Formula  Symmetry  Functional  Refr. index  Birefringence δ
CuAgTl<sub>2</sub>I<sub>4</sub>  #121  r2SCAN, of the electrons alone  2.482  0.071
Ta<sub>2</sub>CuNaN<sub>4</sub>  #164  r2SCAN, of the electrons alone, at long wavelengths  3.140  0.996